DFT results

## trigonal Al2 N1 P1 [P3m1, No. 156]
r2SCAN+D3(BJ) results
conventional cell volume: 59.37 Å³
number of formula units Z: 1
volume per atom: 14.84 Å³

## tetragonal Ca1 Hf1 N2 [P4/nmm, No. 129]
PBEsol results
cell volume V (Z = 2): 123.5 Å³